According to PBEsol, delafossite PdCoO2 (biaxial ε_∥ = +2.4%, (0001) plane) has a lowest optical phonon at the zone centre (negative if imaginary) of 161.7 cm⁻¹.

According to r2SCAN, tetragonal BaNdCuO2(BO3) (space group P4bm) (temperature: 300 K) has a frequency below which heat is carried (50%) of 57 cm-1 and a frequency below which heat is carried (90%) of 263 cm-1.

According to r2SCAN, B2 ScCd (space group Pm-3m) has a highest phonon frequency of 219 cm-1, a mean phonon frequency of 130 cm-1, a Debye temperature of the mean phonon frequency of 249 K, a widest phonon gap of 23 cm-1, a zero point energy of 24.2 meV/atom and an isochoric specific heat at 298 K of 0.305 J/(g K).

At the r2SCAN+U level, the (11-20) surface of SrMnF6 (space group R-3m) (ending in 2 F over SrMnF2) shows a moment within spheres of topmost atoms (Mn) of 2.48 μB.

At the r2SCAN level, tetragonal PdPt2Zn4 intermetallic (space group I4/mmm) shows a unscreened plasma energy of free electrons of 4.87 eV, a least unscreened plasma energy over polarisations of 3.78 eV, a plasmonic quality −ε1/ε2 at 633 nm of 0.51, a sunlight absorbed by an opaque piece of 33 %, a daylight through a 10 nm film of 35 % and a width of hyperbolic range of 0.00 eV.

At the r2SCAN+D3(BJ) level, tetragonal Ca4AsSe2Cl (space group I4/mmm) (remark: doubtful) shows a mean electron mass of 0.41 m_e.

According to r2SCAN+rVV10 and r2SCAN, tetragonal Ag2BeSiTe4 (space group I-4) (remark: signs depend on the cell's orientation) has a piezoelectric stress coefficient (e14) of 0.15 C/m², a piezoelectric stress coefficient (e15) of 0.00 C/m², a piezoelectric stress coefficient (e31) of -0.02 C/m² and a piezoelectric stress coefficient (e36) of -0.07 C/m².

According to r2SCAN, tetragonal MgTaIr2 intermetallic (space group I4/mmm) has a calculated band gap with spin-orbit coupling of 0.00 eV.

At the r2SCAN level, rhombohedral manganese gallium vanadium selenide (Mn3GaVSe8) (space group R3m) (temperature: 300 K) shows a frequency below which heat is carried (50%) of 29 cm-1 and a frequency below which heat is carried (90%) of 63 cm-1.

According to r2SCAN+rVV10, AgMg2SnSe4 (space group I-42m) has a log moment slope with log volume of 1.88 and a hydrostatic bulk modulus of 48.2 GPa.

According to vdW-DF3-opt1, Mg substituting for Zn (site 1 of 2) in Cd2Zn3O5 (space group R-3m) (1 in 12) (remark: doubtful: it includes the strain energy of another functional's geometry) has a substitution energy of -2.99 eV.

At the r2SCAN level, tetragonal Pd4Cu3Ga intermetallic (space group I4/mmm) shows a permittivity at 633 nm (ε1) of -9.3 and a permittivity at 633 nm (ε2) of 18.

At the r2SCAN level, beta-MoGe2 shows a plasma energy (a) of 2.0 eV and a plasma energy (c) of 2.5 eV.

According to r2SCAN with spin–orbit coupling, p-type conduction in trigonal SrGeTeO6 (space group P312) (remark: The holes are so heavy that they may hop rather than move in bands, which the calculation assumes) has a Seebeck coefficient at 600 K (doping 1e+18 per cm³) of 880 μV/K, a Seebeck coefficient at 600 K (doping 1e+19 per cm³) of 682 μV/K, a Seebeck coefficient at 600 K (doping 1e+20 per cm³) of 483 μV/K and a Seebeck coefficient at 600 K (doping 1e+21 per cm³) of 285 μV/K.

At the PBEsol level, tetragonal ordered Ga0.25In0.5Al0.25N (space group I4/mmm) shows a volume of 10.9 Å³/atom.

At the PBEsol level, MgCu2SiSe4 (space group Pmn21) (+1.5% biaxial strain in the (010) plane) shows a mean electron mass of 0.12 m_e.